| formula | space group | theory | transverse sound velocity vt of the polycrystalline aggregate [km s⁻¹] | elastic Debye temperature θD [K] |
|---|---|---|---|---|
| Li3AgCl4 | Pm-3m | PET-OMAD-S (machine-learned potential) | 2.270 | 289.0 |
| HfSc3N4 | Pm-3m | PET-OMAD-S (machine-learned potential) | 5.069 | 743.8 |